Simulation summary

compound	symmetry	case	method	remark	result
HfZrSnTe6	P3m1	+1.6% biaxial strain in the (11-20) plane	rev-vdW-DF2	-	calculated band-gap energy 0.0 eV
PNO2F6	C2/m	under an applied pressure of 1 GPa	HSE06+D3	-	calculated minimum direct energy gap 5.866 eV
AgMnO2	P2/c	-	DFT-r2SCAN	doubtful	atomic volume 12 Å3/atom
K2CdCr2O8·2H2O	P-1	absolute temperature 300 K	DFT-r2SCAN	-	lattice thermal conductivity κ_L 1.4 W m⁻¹ K⁻¹; lattice thermal conductivity without isotope scattering 1.4 W m⁻¹ K⁻¹; phonon thermal conductivity κ_ph in grains of size 100 nm 1.3 W m⁻¹ K⁻¹; lattice contribution to the thermal diffusivity 0.69 mm²/s; isochoric heat capacity per unit volume 2.10 MJ/(m³ K)
Cd2TeSe	P-4m2	Li_Cd	DFT-HSE06	-	acceptor ionization energy (1-/0) 0.06 eV; (1-/0) thermodynamic transition level below the conduction band edge 1.29 eV
C13H10CdFNO5	P-1	(-111) surface, ending in O (out of C2O2) over CHO (out of C2H5O2F), CH4OF (out of C2H5O2F), C2O (out of C2O2) and 2 C, from the bulk band edges	r2SCAN+rVV10	-	surface ionization energy 7.2 eV
Tl2Bi2NpS6	C2/m	-	r2SCAN+rVV10	-	net magnetic moment μ 0.3 μ_B/atom
HfTi2N4	Cmcm	-	r2SCAN + SOC	The undoped crystal's own electrons and holes change the coefficient by 10 μV/K or more up to 10²¹ per cm³ at 300 K, up to 10²¹ at 600 K and up to 10²¹ at 900 K, and the second set's often at heavier doping and lower temperature too. Those values hang on the overlap, and on giving electrons and holes the same relaxation time. r2SCAN can close a real gap. HSE06 gives these bands no gap	ratio of a-axis electrical conductivity to relaxation time at 300 K without doping 27 ×10¹⁸ per Ω m s; ratio of a-axis electrical conductivity to relaxation time at 600 K without doping 29 ×10¹⁸ per Ω m s; ratio of a-axis electrical conductivity to relaxation time at 900 K without doping 34 ×10¹⁸ per Ω m s; b-axis electrical conductivity per relaxation time σ/τ of the undoped material at 300 K 19 ×10¹⁸ per Ω m s; b-axis electrical conductivity per relaxation time σ/τ of the undoped material at 600 K 20 ×10¹⁸ per Ω m s; b-axis electrical conductivity per relaxation time σ/τ of the undoped material at 900 K 22 ×10¹⁸ per Ω m s